{"formula": "WMnFeZn", "sg": "No. 216", "xc": "WC", "remark": "another spin order may be lower", "net moment [μB/formula unit]": 0.89}
{"formula": "FeNiP2S6", "sg": "C2", "xc": "GGA-PBEsol", "remark": "other calculations of this phase find no net moment", "net moment [μB/formula unit]": 2.05}
{"formula": "TlCuO", "sg": "No. 76", "xc": "r2SCAN+U", "net moment [μB/formula unit]": 0.00}
{"formula": "CsNiBr3", "sg": "No. 194", "xc": "r2SCAN+U+rVV10", "net moment [μB/formula unit]": 0.00}
{"formula": "PtBi2", "sg": "No. 12", "xc": "r2SCAN+rVV10", "net moment [μB/formula unit]": 0.00}
{"formula": "Pd3Pb2Sb", "sg": "No. 194", "xc": "GGA-PBEsol", "net moment [μB/formula unit]": 0.00}
{"formula": "BaAu2H4", "sg": "P6/mmm", "xc": "r²SCAN", "net moment [μB/formula unit]": 0.00}
{"formula": "Nd2Ti3O9", "sg": "C2/m", "xc": "r²SCAN", "remark": "4f moments left out", "net moment [μB/formula unit]": 0.00}